Calculated properties

Calculations on spinel CdSc2S4(100) surface with DFT (r2SCAN) yield an E_surf of 0.7 J m-2. With HISS, we obtain for the (110) surface of MnGaB (space group Cmmm) (11.1 Å film) (remark: doubtful: it includes the strain energy of another functional's geometry) an E_surf of -0.9 J m-2. Calculations on the (201) surface of Y3ThBi4 (space group Cmmm) with DFT (r2SCAN) yield an E_surf of 0.5 J m-2. Calculations on a (0001) slab of trigonal CdAl2S4 (cadmium aluminum sulfide) (space group P-3m1, No. 164) with r²SCAN+rVV10 yield an E_surf of 0.1 J m-2. Calculations on the (001) surface of Zr3NbN3 (space group Cmcm) (11.5 Å film) with SG4 (remark: doubtful: it includes the strain energy of another functional's geometry) yield an E_surf of 1.8 J m-2. With DFT (r2SCAN), we obtain for the (101) surface of Nb15Al3Sn2 (space group P42/m) an E_surf of 2.2 J m-2. Calculations on a (11-20) slab of trigonal InMnGaF6 (indium manganese gallium fluoride) (space group P312, No. 149) (film thickness 10.9 Å) with DFT (PBEsol) yield an E_surf of 0.3 J m-2. With DFT (r2SCAN), we obtain for tetragonal intermetallic Ta3Tc(110) surface (space group P4/mmm, No. 123) an E_surf of 3.0 J m-2. Calculations on the (110) surface of As2TeS2 (space group Cc) with r²SCAN+rVV10 (remark: perhaps lowered by a distortion) yield an E_surf of 0.3 J m-2. With DFT (r2SCAN), we obtain for the (100) surface of Ag2ZnAl (space group Pmm2) an E_surf of 0.9 J m-2. With DFT (PBEsol), we obtain for the (001) surface of Ca2FeN2 (space group C2/m) (16.9 Å film) (remark: not the ground state) an E_surf of 1.2 J m-2. Calculations on a (10-1) slab of monoclinic Ca5VO6 (calcium vanadium oxide) (space group C2/m, No. 12) with DFT (r2SCAN) yield an E_surf of 0.8 J m-2.